Simulation summary

We ran r²SCAN+U on Na$_{3}$Cr$_{5}$O$_{8}$ in No. 166 and found that its formation energy is -2.17 eV/atom.
When Ir3Sn2S2 in R-3m is calculated with DFT (r2SCAN), the B$_{0}$ is 131 GPa.
We ran DFT-PBEsol on Sr$_{2}$CaNSb in No. 123 and found that its modulus of rigidity (Hill average) is 43.71 GPa, its Young's modulus (Voigt–Reuss–Hill average) is 103.1 GPa, its highest zone-center phonon frequency of the computed cell is 276.9 cm^-1, its ν (Hill average) is 0.179, its longitudinal acoustic velocity (polycrystalline average) is 4.954 km s⁻¹ and its transverse sound velocity v$_{t}$ of the polycrystalline aggregate is 3.098 km s⁻¹.
When BiOBr in No. 63 is calculated with HSE06+D3, the calculated energy gap is 3.22 eV. Measurements on BiOBr (P4/nmm) find a band gap of 2.75 eV.